Computed values

Ga2SiTe (I-42d, tetragonal) by PBEsol → unit-cell volume 413.0 Å³, number of formula units Z 4